DFT results

With DFT (r2SCAN), we obtain for cubic Zr2TcIn (Fm-3m) a volume of the conventional unit cell of 317.3 Å³ and a number of formula units Z of 4.

Calculations on CdPbO2 (P4mm) with DFT-LDA yield a cell volume of 66.53 Å³ and a number of atoms in the cell of 4.

With DFT (PBE), we obtain for Al2AsP (P-4m2) a cell volume of 89.56 Å³ and a number of formula units Z of 1.

With DFT (r2SCAN), we obtain for cubic ScMoTc2 (Fm-3m) a unit cell volume (16 atoms) of 249.3 Å³.

With hybrid DFT (HSE06), we obtain for triclinic Hg3Mg2Zn2Se7 (P1) a cell volume V of 372.7 Å³, a number of atoms in the cell of 14 and a volume per atom of 26.62 Å³.

With r2SCAN+rVV10, we obtain for orthorhombic Rb2CuSb (Cmcm) a conventional cell volume (Z = 4) of 563.5 Å³.

With DFT-LDA, we obtain for orthorhombic GePN3 (Amm2) a unit cell volume of 117.7 Å³ and a number of formula units Z of 2.

Calculations on monoclinic Sc2GeTe4 (C2/m) with HSEsol yield a cell volume V of 401.2 Å³, a number of formula units Z of 2 and a volume per atom of 28.66 Å³.